hcp Re [P63/mmc]
functional: PET-OMAD-S (machine-learned potential)
conventional cell volume: 29.12 Å³
number of atoms in the cell: 2

TaN [P-62m]
functional: TM
conventional cell volume: 68.16 Å³
number of atoms in the cell: 6

O3 Sn5 Zr1 [P31m]
functional: vdW-DF2
unit cell volume: 239.1 Å³
number of formula units Z: 1

PbCr2Nb2O9 [Cmc21]
functional: PBE+U
conventional cell volume (56 atoms): 759.9 Å³

C15H17NO4 [P21]
functional: r2SCAN+rVV10
conventional cell volume (74 atoms): 646.8 Å³

marcasite-type RuTe2 [Pnnm]
functional: PBE
conventional cell volume (Z = 2): 140.7 Å³

Cr1 O4 Pb1 [Cmmm]
functional: PBEsol
unit cell volume: 140.6 Å³
number of atoms in the cell: 12

CrB-type ZrPd
functional: LDA
conventional cell volume: 144.5 Å³
number of atoms in the cell: 8

As1 S3 Y4 [I4/mmm]
functional: BEEF-vdW
cell volume (16 atoms): 355.3 Å³
volume per atom: 22.20 Å³

N4 Sc2 Ti1 Zr1 [P2/m]
functional: r2SCAN
cell volume: 88.32 Å³
number of atoms in the cell: 8

C4H6N2S2Pb [Pmmn]
functional: r2SCAN+D3(BJ)
unit cell volume (Z = 2): 422.6 Å³
volume per atom: 14.09 Å³

In3 K2 Na2 O8 Sc1 [R-3m]
functional: r2SCAN
cell volume V (hexagonal axes): 1270 Å³
number of formula units Z: 6

S3 Sb3 Se1 [P-1]
functional: r2SCAN+rVV10
unit cell volume (Z = 2): 387.1 Å³

CdHgTe2 [R3m]
functional: PET-OMat-S (machine-learned potential)
cell volume (hexagonal axes): 440.4 Å³
number of atoms in the cell: 12

NbAlW10 [P-1]
functional: r2SCAN
unit cell volume: 191.3 Å³
number of formula units Z: 1

Cs1 Lu1 O2 [P63/mmc]
functional: r2SCAN
unit cell volume (8 atoms): 141.2 Å³